When Hf3Rh4Al8 in Fm-3m is calculated with r2SCAN, the energy above hull is 15 meV/atom, the cohesive energy is 5.51 eV/atom, the states at Fermi level is 0.27 per eV per atom, the unenhanced Sommerfeld coefficient is 9.6 mJ/(mol K²), the density is 8.28 g/cm³ and the formation energy with spin-orbit coupling is -0.873 eV/atom. When Y5IrPd4 in P4/mmm is calculated with r2SCAN, the energy above hull is 30 meV/atom, the cohesive energy is 5.30 eV/atom, the states at Fermi level is 0.55 per eV per atom, the unenhanced Sommerfeld coefficient is 13.0 mJ/(mol K²), the density is 8.35 g/cm³ and the formation energy with spin-orbit coupling is -0.884 eV/atom. When Ni6GaAl5 in Cmmm is calculated with r2SCAN, the energy above hull is 5 meV/atom, the cohesive energy is 4.69 eV/atom, the states at Fermi level is 0.39 per eV per atom, the unenhanced Sommerfeld coefficient is 11.0 mJ/(mol K²) and the density is 6.55 g/cm³. We ran r2SCAN on Sc6Ge2BiTe3 in C2/m and found that its energy above hull is 15 meV/atom, its cohesive energy is 4.58 eV/atom, its states at Fermi level is 0.25 per eV per atom, its unenhanced Sommerfeld coefficient is 7.1 mJ/(mol K²), its density is 5.71 g/cm³ and its formation energy with spin-orbit coupling is -1.152 eV/atom. We ran r2SCAN on MgPd5Ga2 in I4/mmm and found that its energy above hull is 77 meV/atom, its cohesive energy is 4.08 eV/atom, its states at Fermi level is 0.20 per eV per atom, its unenhanced Sommerfeld coefficient is 3.76 mJ/(mol K²) and its density is 9.76 g/cm³. When TiB2 (P6/mmm) is measured, the cohesive energy is 435 kcal/mol (298 K), the Sommerfeld coefficient is 1.401 mJ/(mol K²) and the density is 4.5 g/cm³ (hexagonal, hP3). When AlB2-type TiB2 in P6/mmm is calculated with r2SCAN, the energy above hull is 0.0 meV/atom, the cohesive energy is 6.80 eV/atom, the states at Fermi level is 0.12 per eV per atom, the unenhanced Sommerfeld coefficient is 0.87 mJ/(mol K²) and the density is 4.52 g/cm³. We ran r2SCAN on Ba3Cu2In9 in Immm and found that its energy above hull is 107 meV/atom, its cohesive energy is 2.91 eV/atom, its states at Fermi level is 0.39 per eV per atom, its unenhanced Sommerfeld coefficient is 12.9 mJ/(mol K²) and its density is 6.79 g/cm³. We ran r2SCAN on VW in Pm-3m and found that its energy above hull is 3 meV/atom, its cohesive energy is 6.40 eV/atom, its states at Fermi level is 0.86 per eV per atom, its unenhanced Sommerfeld coefficient is 4.04 mJ/(mol K²), its density is 13.53 g/cm³ and its formation energy with spin-orbit coupling is -0.071 eV/atom. We ran r2SCAN on ordered Hf1.5Ti0.5InC in P3m1 and found that its energy above hull is 16 meV/atom, its cohesive energy is 6.27 eV/atom, its states at Fermi level is 0.25 per eV per atom, its unenhanced Sommerfeld coefficient is 2.32 mJ/(mol K²), its density is 10.23 g/cm³ and its formation energy with spin-orbit coupling is -0.800 eV/atom. We ran r2SCAN on ordered Zr0.25Ti0.75N in Cmmm and found that its energy above hull is 53 meV/atom, its cohesive energy is 6.75 eV/atom, its states at Fermi level is 0.42 per eV per atom, its unenhanced Sommerfeld coefficient is 1.96 mJ/(mol K²) and its density is 5.94 g/cm³. When Ba3LaTa2O9 in P-3m1 is calculated with r2SCAN, the energy above hull is 44 meV/atom, the cohesive energy is 6.70 eV/atom, the states at Fermi level is 0.26 per eV per atom, the unenhanced Sommerfeld coefficient is 9.2 mJ/(mol K²), the density is 7.53 g/cm³ and the formation energy with spin-orbit coupling is -3.268 eV/atom. When YbIrIn5 in P4/mmm is calculated with r2SCAN, the energy above hull is 0.0 meV/atom, the cohesive energy is 3.48 eV/atom, the states at Fermi level is 0.37 per eV per atom, the unenhanced Sommerfeld coefficient is 6.16 mJ/(mol K²), the density is 9.75 g/cm³ and the formation energy with spin-orbit coupling is -0.460 eV/atom. When ordered SnSe0.5S0.5 in R-3m is calculated with r2SCAN+rVV10, the energy above hull is 72 meV/atom, the cohesive energy is 3.61 eV/atom, the states at Fermi level is 0.016 per eV per atom, the unenhanced Sommerfeld coefficient is 0.08 mJ/(mol K²), the density is 5.68 g/cm³ and the formation energy with spin-orbit coupling is -0.417 eV/atom. We ran r2SCAN on BaNiRhP2 in I-4m2 and found that its energy above hull is 40 meV/atom, its cohesive energy is 4.73 eV/atom, its states at Fermi level is 0.76 per eV per atom, its unenhanced Sommerfeld coefficient is 9.00 mJ/(mol K²) and its density is 6.21 g/cm³. When Ti3Ge in Pm-3n is calculated with r2SCAN, the energy above hull is 62 meV/atom, the cohesive energy is 4.92 eV/atom, the states at Fermi level is 1.05 per eV per atom, the unenhanced Sommerfeld coefficient is 9.88 mJ/(mol K²) and the density is 5.60 g/cm³. When Mg7Mn in P-6m2 is calculated with r2SCAN, the energy above hull is 44 meV/atom, the cohesive energy is 1.86 eV/atom, the states at Fermi level is 0.39 per eV per atom, the unenhanced Sommerfeld coefficient is 7.44 mJ/(mol K²) and the density is 2.18 g/cm³.